| Compound | Space group | System | Functional | Result |
|---|---|---|---|---|
| LaCoH6 | R-3m | - | TM | V/N 8.1 A^3/atom |
| SrCaFeSnO<sub>6</sub> | F-43m | - | r2SCAN meta-GGA | mean Fe spin magnetic moment including the spin polarization it induces 3.98 μ_B |
| full-Heusler LuNi<sub>2</sub>Sn | - | - | r2SCAN meta-GGA | 5d-projected local density of states at the Fermi level per eV per lutetium atom 0.44; 4f-projected local density of states at the Fermi level per eV per lutetium atom 0.002; 3d-projected local density of states at the Fermi level per eV per nickel atom 0.68; 5s-projected local density of states at the Fermi level per eV per tin atom 0.024; 5p-projected local density of states at the Fermi level per eV per tin atom 0.37 |
| CaLaCuS<sub>3</sub> | Pnma | - | r2SCAN meta-GGA | CBM effective mass 1.20 m_0 |
| hexagonal Ga<sub>2</sub>S<sub>3</sub> | - | at 600 K | r2SCAN meta-GGA | third-order anharmonic force in classically sampled thermal configurations as a percent of the harmonic force 24; % of heat-carrying phonon scattering from 4ph processes 16; percentage contribution of tunneling to thermal conductivity 9 |
| La<sub>2</sub>Ni<sub>4</sub>GaGe<sub>3</sub> | P-4m2 | - | r2SCAN meta-GGA | Ga quadrupolar coupling magnitude 22.9 MHz; highest pure quadrupole resonance frequency of gallium 11.5 MHz |
| BiSb<sub>3</sub>O<sub>9</sub> | P2<sub>1</sub>/m | - | r2SCAN+rVV10 | magnetic moment 0.00 μB per atom |
| Sm<sub>2</sub>(CN<sub>2</sub>)<sub>3</sub> | C2/m | temperature: 300 | Boltzmann equation in PET-OMat, on a structure that the potential relaxed and DFT didn't | κ<sub>C</sub>/(κ<sub>P</sub> + κ<sub>C</sub>) at 300 K (phonon BTE, ML potential) 6.03 %; proportion of heat-carrying phonon scattering due to 4-phonon interactions at 300 K (Peierls-Boltzmann equation, machine-learning force field) 11.1 %; phonon mean free path at which the normalized cumulative κ<sub>L</sub> reaches 0.5 (BTE with an MLFF, T = 300 K) 28.4 nm; lattice thermal conductivity along the a axis at 300 K from the Boltzmann transport equation with a machine learning interatomic potential 4.97 W/mK; MLIP-based phonon thermal conductivity in the b direction at 300 K from Boltzmann transport theory 5.55 W/mK; κ<sub>L</sub> along c at 300 K (MLIP-BTE) 8.49 W/mK |
| Mn2RhIr | I4/mmm | - | r2SCAN meta-GGA | largest magnetic moment from the spin density integrated over an atomic sphere 3.53 μ_B |
| PrNiGa<sub>2</sub> | Cmmm | - | r2SCAN meta-GGA | a-axis plasma energy 5.0 eV; Drude plasma frequency along b 2.3 eV; plasma energy along the c axis 5.4 eV |
| SnZnSe<sub>2</sub> | Cm | - | r2SCAN meta-GGA | lowest ω<sub>opt</sub>(Γ) (< 0 if imaginary) 47.17 cm⁻¹ |
| Al<sub>2</sub>TiBr<sub>8</sub> | Pnnm | - | r2SCAN+U+rVV10 | energy above the convex hull 0.0 meV per atom; density 3.66 g cm⁻³ |
| PtTe2 | C2/m | sheet, 1 layer | GAM | E<sub>vac</sub> − E<sub>VBM</sub> 4.59 eV |
| Ti<sub>3</sub>NbMn<sub>2</sub> | P4/mmm | - | r2SCAN meta-GGA | σ<sub>abs</sub>/V for a small spherical nanoparticle in water at λ = 400–700 nm 11 μm²/μm³; σ<sub>abs</sub>/V for a small spherical nanoparticle in water at λ = 700–1350 nm 4.6 μm²/μm³ |
| Sn4HgSeTe4 | I4mm | +4.5% shear strain between [110] and [001] | BEEF-vdW | density of states within about 0.2 eV of the Fermi energy 0.291 states/eV per atom |
| Rb2Pd(NO2)2Cl2 | Cmce | holes | HSE06 + SOC | Seebeck coefficient at 900 K and a carrier concentration of 1e+18 cm⁻³ 765 uV/K; Seebeck coefficient at 900 K and a carrier concentration of 1e+19 cm⁻³ 566 uV/K; Seebeck coefficient at 900 K and a carrier concentration of 1e+20 cm⁻³ 367 uV/K; Seebeck coefficient at 900 K and a carrier concentration of 1e+21 cm⁻³ 157 uV/K |
| MnFe<sub>2</sub>Sn<sub>3</sub> | Cmmm | - | r2SCAN meta-GGA | phonon cutoff frequency 270 cm⁻¹; centroid of the phonon DOS 158 cm⁻¹; T<sub>D</sub> derived from the average phonon frequency 304 K; largest frequency gap in the phonon band structure 0 cm⁻¹; phonon zero-point energy E<sub>ZP</sub> 29.5 meV per atom; isochoric specific heat capacity (298 K) 0.271 J g⁻¹ K⁻¹ |
| ordered Sc<sub>3</sub>Se<sub>0.5</sub>S<sub>1.5</sub> | P2<sub>1</sub>/m | - | r2SCAN meta-GGA | shear modulus G 45.6 GPa; E 117 GPa; Poisson's ratio (μ) 0.28; density 3.76 g cm⁻³; hydrostatic bulk modulus 86.1 GPa; universal elastic anisotropy (A<sub>U</sub>) 0.48 |
| MnCo | Pmma | at 8 GPa | HSE06 hybrid DFT | lowest ω<sub>opt</sub>(Γ) (< 0 if imaginary) 167.8 cm⁻¹ |
| HfMo<sub>3</sub>Mn<sub>8</sub> | P3m1 | - | r2SCAN meta-GGA | average QTAIM atomic volume of Hf 13.9 Å^3; average QTAIM atomic volume of Mo 17.5 Å^3; average QTAIM atomic volume of Mn 13.0 Å^3 |
| Ta3MoCo2 | Fmm2 | - | r2SCAN meta-GGA | lowest antisite pair formation energy -0.03 eV |
| ordered KMg<sub>0.5</sub>Cd<sub>0.5</sub>As | P-4m2 | - | r2SCAN+rVV10 | energy above the convex hull 0.0 meV per atom; cohesive energy of the solid 2.56 eV/atom; density 3.80 g cm⁻³ |
| ordered BiSbS<sub>0.5</sub>Te<sub>2.5</sub> | R3m | - | v2-sregTM | computed E<sub>gap</sub> 0.56 eV |
| RbBiMnCl<sub>6</sub> | P-31c | - | HSE06 hybrid DFT | max abs(m) in Mn atomic spheres 4.51 μ_B |